DFT results

When cubic copper thallium sulfide (Cu3Tl2S2) [I213] is calculated with r2SCAN+rVV10, the conventional cell volume is 567.6 Å³ and the number of atoms in the cell is 28.
We ran DFT (r2SCAN) on tetragonal Mn3FeCo4 intermetallic [P4/mmm] and found that its volume of the unit cell is 91.84 Å³, its number of formula units Z is 1 and its volume per atom is 11.48 Å³.
When monoclinic thallium vanadium fluoride (TlVF4) [C2/c] is calculated with PBE+U, the volume of the conventional unit cell (24 atoms) is 395.5 Å³ and the volume per atom is 16.48 Å³.
We ran r2SCAN+rVV10 on Ca3In5Br12 [P-62m] and found that its cell volume V (20 atoms) is 628.8 Å³.
When trigonal Ga4In4As3PSb4 [P3m1] is calculated with PET-OMat-S+D3(BJ) (machine-learned potential), the volume of the conventional unit cell is 452.9 Å³ and the number of formula units Z is 1.
We ran DFT-PBEsol on tetragonal vanadium zirconium titanium nitride (VZrTiN3) [I4mm] and found that its unit cell volume is 120.6 Å³ and its number of atoms in the cell is 12.
When FeB-type YNi [Pnma] is calculated with PET-OMAD-S (machine-learned potential), the volume of the unit cell (Z = 4) is 154.9 Å³ and the volume per atom is 19.36 Å³.
When rhombohedral Ag6(TeO6)(O2) [R-3] is calculated with r2SCAN+rVV10, the conventional cell volume (hexagonal axes) is 603.5 Å³ and the number of atoms in the cell is 45.
We ran DFT (r2SCAN) on rhombohedral yttrium americium oxide (Y6AmO12) [R-3] and found that its unit cell volume (hexagonal axes, 57 atoms) is 796.3 Å³.
We ran DFT (r2SCAN) on YRh2InGe [P4/nmm] and found that its unit cell volume is 188.6 Å³ and its number of atoms in the cell is 10.
We ran DFT (r2SCAN) on Zr8H9 [F-43m] and found that its cell volume V (68 atoms) is 860.9 Å³ and its volume per atom is 12.66 Å³.
We ran PET-MAD-S 1.6 (machine-learned potential) on ZrWTe8 [P422] and found that its volume of the unit cell is 307.8 Å³ and its number of formula units Z is 1.
We ran r2SCAN+rVV10 on tetragonal manganese sulfide (MnS2) [I-42d] and found that its unit-cell volume (12 atoms) is 255.2 Å³ and its volume per atom is 21.27 Å³.
When Cs2AgNiO4 [Amm2] is calculated with r2SCAN+U, the unit cell volume (16 atoms) is 371.0 Å³.
When monoclinic cesium tantalum chloride (CsTaCl6) [C2/m] is calculated with hybrid DFT (HSE06), the cell volume V is 576.6 Å³, the number of atoms in the cell is 16 and the volume per atom is 36.04 Å³.
When CsLaTe2 [R-3m] is calculated with DFT-PBEsol, the unit cell volume (hexagonal axes, Z = 3) is 500.7 Å³.
We ran r2SCAN+rVV10 on triclinic YB3O6 [P-1] and found that its unit cell volume (20 atoms) is 189.6 Å³.
When monoclinic Cd2Ge2PBi3 [C2] is calculated with DFT-PBEsol, the conventional cell volume (Z = 2) is 489.4 Å³ and the volume per atom is 30.59 Å³.
We ran DFT (r2SCAN) on tetragonal Co4Ni15Ga intermetallic [P4/mmm] and found that its cell volume V (20 atoms) is 214.6 Å³.
We ran DFT-PBEsol on trigonal Nb3Fe8Zn intermetallic [P3m1] and found that its unit-cell volume is 146.4 Å³ and its number of atoms in the cell is 12.
We ran DFT (r2SCAN) on trigonal molybdenum aluminum silicide (MoAlSi) [P3112] and found that its conventional cell volume is 127.4 Å³ and its number of formula units Z is 3.
When monoclinic molybdenum tungsten oxide (MoW3O12) [Cm] is calculated with PBE0, the cell volume is 444.7 Å³ and the number of formula units Z is 2.
We ran r2SCAN+rVV10 on Zn5Te4Se [Imm2] and found that its unit cell volume is 538.0 Å³ and its number of formula units Z is 2.
We ran vdW-DF3-opt2 on tetragonal potassium bismuth oxide (K4Bi2O) [I4/mmm] and found that its cell volume V (14 atoms) is 398.3 Å³.
We ran DFT-PBE on monoclinic cobalt tungsten molybdenum oxide (Co2WMoO8) [P2] and found that its volume of the unit cell (12 atoms) is 131.7 Å³.
When cubic Pt [Fm-3m] is calculated with PET-MAD-S 1.6 (machine-learned potential), the volume of the conventional unit cell is 61.66 Å³, the number of atoms in the cell is 4 and the volume per atom is 15.41 Å³.
We ran DFT-PBEsol on orthorhombic strontium zirconium lead oxide (Sr2ZrPbO6) [Pmm2] and found that its volume of the unit cell is 146.9 Å³ and its number of formula units Z is 1.
When orthorhombic radium strontium oxide (Ra3SrO4) [Cmmm] is calculated with optPBE-vdW, the cell volume is 358.0 Å³ and the number of formula units Z is 2.
When rhombohedral CoNi4 intermetallic [R-3m] is calculated with MEAM (force field), the volume of the unit cell (hexagonal axes, 15 atoms) is 164.2 Å³ and the volume per atom is 10.95 Å³.
When skutterudite CoAs3 [Im-3] is calculated with optB88-vdW, the conventional cell volume (Z = 8) is 567.7 Å³ and the volume per atom is 17.74 Å³.
We ran r2SCAN-L on orthorhombic Ir2CuAgAl4 intermetallic [C222] and found that its conventional cell volume is 224.7 Å³, its number of formula units Z is 2 and its volume per atom is 14.05 Å³.
We ran DFT-PBEsol on zincblende GaP and found that its unit cell volume (Z = 4) is 160.6 Å³.